First-principles data

DFT-LDA run on bcc iron finished: unit-cell volume = 20.79 Å³, number of atoms in the cell = 2
DFT (r2SCAN) run on MoWC2 (space group P-1) finished: unit-cell volume = 90.28 Å³, number of atoms in the cell = 8
DFT (PBEsol) run on BaSrCa2O4 (space group P4/mmm) finished: unit-cell volume (8 atoms) = 132.0 Å³, volume per atom = 16.50 Å³
DFT (PBEsol) run on CdZnS2 (space group Cm) finished: unit-cell volume (16 atoms) = 347.8 Å³